[HSE06] TiMoPd in #129: volume of the conventional unit cell = 92.14 Å³, number of formula units Z = 2
[PET-MAD-S 1.6 (machine-learned potential)] Rb2SrCdAs2 in #115: conventional cell volume = 202.8 Å³, number of atoms in the cell = 6
[PET-OMAD-S (machine-learned potential)] CaHgSb in #189: unit cell volume = 241.2 Å³, number of formula units Z = 3
[SevenNet-l3i5 (machine-learned potential)] RuCoGa2 in #225: cell volume (Z = 4) = 208.7 Å³, volume per atom = 13.04 Å³
[PBEsol] SrOsF6 in #148: cell volume (hexagonal axes) = 310.4 Å³, number of formula units Z = 3
[r2SCAN] Pb3Sc4O9 in R-3: unit cell volume (hexagonal axes) = 665.1 Å³, number of atoms in the cell = 48
[PBE] Mo9P in #139: cell volume V = 344.6 Å³, number of atoms in the cell = 20, volume per atom = 17.23 Å³
[r2SCAN] AuGeTe2 in #166: conventional cell volume (hexagonal axes, 12 atoms) = 296.5 Å³
[SevenNet-0 (machine-learned potential)] MgCd5Y3Ag3 in #44: unit cell volume = 537.7 Å³, number of atoms in the cell = 24
[PET-OMat-S (machine-learned potential)] Mn3Fe2 in #123: unit cell volume = 111.8 Å³, number of atoms in the cell = 10
[r2SCAN] TiHg in #123: unit cell volume = 37.20 Å³, number of formula units Z = 1, volume per atom = 18.60 Å³
[PBE] CuTlO2 in #166: unit cell volume (hexagonal axes, 12 atoms) = 153.2 Å³
[PBEsol] GaSbTeO6 in #149: unit cell volume (Z = 1) = 134.2 Å³
[HSE03] MgAgInTe3 in #8: unit cell volume = 410.8 Å³, number of formula units Z = 2, volume per atom = 34.23 Å³
[PET-OMat-S (machine-learned potential)] K3TeO4F in P-43m: volume of the conventional unit cell (Z = 1) = 191.2 Å³
[MACE-MPA-0 (machine-learned potential)] Cs2SrMgBr6 in #225: volume of the conventional unit cell = 1499 Å³, number of atoms in the cell = 40
[MACE-MPA-0 (machine-learned potential)] L12 Fe3Pd: cell volume V = 51.97 Å³, number of atoms in the cell = 4
[PBEsol] Fe7Pt2Ni5 in #123: volume of the conventional unit cell = 163.7 Å³, number of formula units Z = 1, volume per atom = 11.70 Å³
[PBEsol] InSn2 in I4/mmm (remark: doubtful: it relaxed to a cell whose proportions differ from the given one's by over 8%): cell volume V (6 atoms) = 158.2 Å³
[SevenNet-0 (machine-learned potential)] MgLaLuSiO6 in #146: cell volume (hexagonal axes) = 330.3 Å³, number of atoms in the cell = 30, volume per atom = 11.01 Å³
[WC] Pd3InC in #221: unit-cell volume = 71.69 Å³, number of formula units Z = 1
[HSE06] Rb2FeF4 in I4/mmm: unit-cell volume (14 atoms) = 248.1 Å³, volume per atom = 17.72 Å³
[r2SCAN+rVV10] Y6RuI10 in #2: conventional cell volume (Z = 1) = 625.6 Å³
[MACE-MPA-0 (machine-learned potential)] BaNbRhAs2 in #119: unit cell volume (10 atoms) = 234.0 Å³
[r2SCAN] CrCo2CuN in #123 (remark: doubtful): volume of the conventional unit cell = 53.80 Å³, number of atoms in the cell = 5
[PBE] NiAs2Se6 in P-31m: unit-cell volume = 198.1 Å³, number of formula units Z = 1
[PBEsol] η-Ti4Ni2O: unit cell volume = 1398 Å³, number of formula units Z = 16, volume per atom = 12.48 Å³
[r2SCAN] SrLaAg2Ge2 in P-3m1: cell volume V = 149.9 Å³, number of formula units Z = 1, volume per atom = 24.99 Å³
[PET-OMat-S (machine-learned potential)] HfZrSi2O8 in I-4m2: volume of the conventional unit cell = 266.0 Å³, number of formula units Z = 2, volume per atom = 11.08 Å³
[r2SCAN+rVV10] PtTl in #191: cell volume V (Z = 3) = 129.1 Å³
[optB88-vdW] C16 Zr2Ni in I4/mcm: unit cell volume (Z = 4) = 219.1 Å³
[PBEsol] Mg2Cd2TeS3 in #8: volume of the unit cell = 412.8 Å³, number of atoms in the cell = 16